Computed values

Sc5BiSiSe3S2 (Cm); PET-OMat-S (machine-learned potential); heat of formation: -1.29 eV/atom
ZnAlON (Pmc21); r2SCANh; heat of formation: -1.72 eV/atom
K2SnF6 (P-31m); PET-MAD-S 1.6 (machine-learned potential); heat of formation: -2.98 eV/atom
YNiNS (R-3m); optB86b-vdW (remark: doubtful: it includes the strain energy of another functional's geometry); heat of formation: -0.86 eV/atom
SrTeSe2 (P1); r2SCAN+rVV10; heat of formation: -1.15 eV/atom
Cu2PtSe4 (Imma); r²SCAN; heat of formation: -0.26 eV/atom
Ca2FePtO6 (P21/c); r²SCAN; heat of formation: -1.99 eV/atom
PbZnS2 (Pmn21); PET-OMAD-S (machine-learned potential); heat of formation: -0.61 eV/atom
Ta2V0.25Fe0.75O6 (P42/mnm), random alloy; r2SCAN+U; heat of formation: -2.91 eV/atom
Ba3As2P (P-62m); PBEsol+D3 (remark: doubtful: it includes the strain energy of another functional's geometry); heat of formation: -1.05 eV/atom
TiTa2SiC4 (R3m); SevenNet-l3i5 (machine-learned potential); heat of formation: -0.35 eV/atom
Si6Sn5 (C2/c); PET-OMat-S (machine-learned potential); heat of formation: 0.33 eV/atom
eitelite Na2MgC2O6; GGA-PBEsol; heat of formation: -1.96 eV/atom
CdHg6S7 (R3m); DFT-LDA (remark: doubtful: it includes the strain energy of another functional's geometry); heat of formation: -0.38 eV/atom
Ca3Ta4O13 (R3m); HSE; heat of formation: -3.02 eV/atom
Ba3LaO4 (C2/m); SOGGA; heat of formation: -2.70 eV/atom
Sc4SnSiO4 (Cmmm); r²SCAN; heat of formation: -2.57 eV/atom
Ca2ZnO3 (Pnma); MACE-MPA-0+D3(BJ) (machine-learned potential); heat of formation: -2.64 eV/atom
Mg3Rh3Si8 (F-43m); r²SCAN; heat of formation: -0.44 eV/atom
SrSiTeO6 (P-6c2); r2SCAN+D3(BJ)-ATM; heat of formation: -2.35 eV/atom
VNi2Pt (I4/mmm); r²SCAN; heat of formation: -0.34 eV/atom
Li2AgIn8 (P4/mmm); r²SCAN; heat of formation: -0.15 eV/atom
Ti7TaC8 (Fm-3m); r²SCAN; heat of formation: -0.98 eV/atom
C8H24AlGe2P (P-1); r2SCAN+rVV10; heat of formation: -0.17 eV/atom
cobalt orthoarsenate (Co3(AsO4)2) (R-3m); r2SCAN+U; heat of formation: -1.41 eV/atom; vs measured: Co3(AsO4)2 (phase not stated): formation enthalpy = -1864.3 kJ/mol (298.15 K)
Ba2Cu2HfSeS4 (C2/m); MACE-MPA-0 (machine-learned potential); heat of formation: -1.39 eV/atom
C17H14FIO2S (P-1); r2SCAN+rVV10; heat of formation: -0.14 eV/atom
KHgCoCl6 (C2); r2SCAN+U+rVV10; heat of formation: -1.04 eV/atom
Y3LuO6 (P3m1); GGA-PBEsol; heat of formation: -3.59 eV/atom
zirconium sulfocarbide MAX phase (P63/mmc); GGA-PBEsol; heat of formation: -1.49 eV/atom
NbN (I41md); r²SCAN; heat of formation: -1.30 eV/atom; vs measured: NbN (phase not stated): formation enthalpy = -237.7 kJ/mol (298 K)
Si3As4 (P-43m); r2SCAN+rVV10; heat of formation: -0.06 eV/atom